Computed values

* NbBa3F10 in Cmcm: r²SCAN specific isochoric heat capacity c_v at T = 298 K 0.442 J/g·K
* TiSnP2O8 in P2_1/m: r2SCAN shifted to the HSE06 gap n_∞ 1.96, high-frequency relative permittivity 3.85, 589 nm refractive index 2.06, zero-frequency electronic birefringence Δn(0) 0.125, Δn at 589 nm 0.170, Abbe's number 11
* beta-AlCaNaF6, (10-10) surface, outermost layer F, subsurface F, F and Ca, from the bulk band edges: HSE06 E_vac − E_CBM 1.43 eV
* Nd2NI3 in C2/m: r2SCAN+rVV10 shifted to the HSE06 gap n (E ∥ b, λ = 589 nm) 2.41, n at 589 nm along the indicatrix axis 25° from the crystallographic c axis 2.42, real part of the refractive index at 589 nm with the electric field 57° off the a axis 2.51
* TbRhIn in P-62m: r²SCAN ρλ product along the least favorable axis 25.5 ×10⁻¹⁶ Ω m²
* AsSeS in P2_1: r2SCAN+SOC (remark: The undoped crystal's own electrons and holes change the coefficient by 10 μV/K or more up to 10¹⁸ per cm³ at 900 K, and the second set's often at heavier doping and lower temperature too. Those values hang on the gap, and on giving electrons and holes the same relaxation time. r2SCAN usually makes a gap too narrow. HSE06 gives these bands a gap of 1.90 eV) intrinsic electrical conductivity in the most conductive direction divided by the relaxation time at 900 K 0.0047 ×10¹⁸ per Ω m s, undoped σ/τ along the second-best conducting axis at 900 K 0.0020 ×10¹⁸ per Ω m s, undoped electrical conductivity over relaxation time along the third principal axis at 900 K 0.0015 ×10¹⁸ per Ω m s
* ZnCu2GeTe2S2 in C2, temperature: 300, carriers: electrons, doping: 19: r²SCAN electron mobility μ_e at 300 K along the second-highest-mobility axis (AMSET) 1410 cm2/V·s, ratio of POP to total scattering rate for electrons in the pristine crystal at T = 300 K 93 %, Fröhlich scattering rate for electrons in the pristine material at 300 K 8.4 per ps, AMSET carrier mobility at an n-type doping level of 10¹⁹ cm⁻³ and T = 300 K 353 cm2/V·s, n-type electrical conductivity from AMSET at a carrier density of 10¹⁹ cm⁻³ and T = 300 K 565 S/cm, (S²σ)_max along the best-performing axis (n-type, T = 300 K, AMSET) 13.0 μW/(cm K²)
* PuScNaBr6 in P-31c: r2SCAN+U E above hull 10 meV per atom, density ρ 4.52 g cm⁻³
* Fe5Ge7 in I4mm: PBEsol average volume per atom 14.0 Å³/atom
* BiOI/phosphorene bilayer: r2SCAN+rVV10 with HSE06 band edges conduction band offset (BiOI relative to phosphorene) -0.937 eV
* GaMg3Sr in P2_1/m: r²SCAN K_0 35 GPa
* HgSbAs in R3m: r2SCAN+rVV10 (remark: metallic, and in good metals electrons carry most of the heat) K/G 1.88, compressional wave velocity 2.08 km/s, speed of sound (transverse waves) 1.16 km/s, average elastic wave velocity v_m 1.29 km/s, Debye temperature 126 K, minimum lattice thermal conductivity 0.26 W/(m K)
* AlGa2As3 in I-4m2, +2% (001) biaxial strain, out-of-plane dimension fixed: PBEsol strain energy per atom 8.313 meV per atom, average of the two in-plane principal stresses (tension taken as positive) 2.924 GPa
* VBa3O6 in Cmc2_1: HSE06 computed E_g (direct) 1.15 eV, computed E_g (with SOC) 1.13 eV
* Al7P2As2Sb3 in R3m: r²SCAN lowest optical-branch frequency at the BZ center (negative for an imaginary mode) 36.60 cm^-1
* Pr2Cr3Co14 in R-3m: r²SCAN (remark: 4f moments left out) bulk modulus (K) 83.9 GPa